* FeZn2Al3Ga3 (P-62m): DFT-PBEsol (remark: doubtful: the cell and its end members may not have kept one structure) energy of mixing ΔE_mix (reference states: FeZn₂Al₆ and FeZn₂Ga₆, both in space group P6̄2m) -8.652 meV atom⁻¹